Within r2SCAN with HSE06 band edges, La incorporated on the Sr sublattice in GeLi₂S₄Sr in #121 (under the most favorable growth conditions for the defect) (remark: further charges may be stable) is found to have a formation energy at the VBM for charge state +1 of -1.50 eV and a formation energy at the VBM for charge state -1 of 4.69 eV.

an In(001)/CuBSe₂(103) stack was studied in r2SCAN+rVV10 (remark: this method failed a lab check: work of separation), where its work of interfacial separation equals 0.68 J m⁻².

Within r²SCAN, AuLaPt in #44 is found to have a Pt–Au nearest-neighbor distance of 2.73 angstrom and a La–Pt nearest-neighbor distance of 3.06 angstrom.

A neutral Sr-on-Pt antisite in Ca₃PtSr in #221 (supercell size: 40 atoms, reference: pure elements) was studied in GAM (remark: doubtful: it includes the strain energy of another functional's geometry), where its formation energy equals 4.80 eV.

P21/c La2SiO5(010) on P6322 BaAl2O4(0001) was studied in r2SCAN+rVV10 with HSE06 band edges, where its VBM of La₂SiO₅ relative to BaAl₂O₄ equals 0.10 eV and its CBM of La₂SiO₅ relative to BaAl₂O₄ equals 0.70 eV.

Within GAM, CMo₂ in #162 is found to have a ΔH_f of 0.16 eV atom⁻¹. In experiments on CMo2 (phase not stated), the formation enthalpy is -11 kcal/mol (298 K, combustion calorimetry).

rock-salt ZnO in Fm-3m (-1% uniaxial strain along [111]) was studied in r²SCAN, where its effective mass of electrons equals 0.22 mₑ. Experimentally, unstrained ZnO (phase not stated) has an electron mass of 0.24 m_e (single crystal, bare mass, magnetic field perpendicular to c, cyclotron resonance).

CsIrTeO6 in Imma was studied in r²SCAN, where its volume equals 14.6 Å³ per atom.